Simulation summary

C₁₂H₁₀Mn₂N₄O₁₀ [P2₁/c, no. 14] / r²SCAN+rVV10 / net magnetic moment: 0.00 μB per atom
MgTiPt4Zn2 [P4/mmm] / r2SCAN / field gradient Vzz (Mg): 0.37 ×10²¹ V/m² / field gradient's asymmetry (Mg): 0.00 / quadrupole coupling size (Mg): 1.80 MHz / highest NQR line (Mg): 0.541 MHz / field gradient Vzz (Ti): 0.44 ×10²¹ V/m² / field gradient's asymmetry (Ti): 0.00
BSi₂As [I4̄2d, no. 122], under 4.5 GPa / r²SCAN+D4 / calculated band gap: 0.18 eV
arsenene on SnSe / r²SCAN+rVV10 / binding energy: 19.5 meV/Å² / spacing: 3.29 Å / interface dipole: 0.0485 eV
Ba₂VN₃ [Cmce, no. 64], conduction electrons / r²SCAN + SOC / Seebeck coefficient at 300 K (doping 1e+18 per cm³): -503 μV/K / Seebeck coefficient at 300 K (doping 1e+19 per cm³): -308 μV/K / Seebeck coefficient at 300 K (doping 1e+20 per cm³): -136 μV/K / Seebeck coefficient at 300 K (doping 1e+21 per cm³): -42 μV/K
LiSrAlF6 [P-31c] / r²SCAN shifted to the HSE06 gap / onset of direct absorption at 1 per μm: 9.99 eV / calculated onset above band gap: 0.25 eV / onset of direct absorption at 10 per μm: 10.44 eV / direct absorption at 589 nm: 0.00 per μm / efficiency of an ideal solar cell 0.5 μm thick by direct absorption: 0.0 %
SbO₂F [C2/c, no. 15] / r2SCAN / vibrational free energy (50 K): 68 meV/atom / vibrational free energy (100 K): 67 meV/atom / vibrational free energy (200 K): 59 meV/atom / vibrational free energy (298 K): 43 meV/atom / vibrational free energy (600 K): -42 meV/atom / vibrational free energy (1000 K): -209 meV/atom
KCaAcBr₆ [P3̄1c, no. 163] / r²SCAN+rVV10 / energy above hull: 81 meV/atom / cohesive energy: 3.97 eV/atom / density: 3.81 g/cm³ / formation energy with spin-orbit coupling: -2.204 eV/atom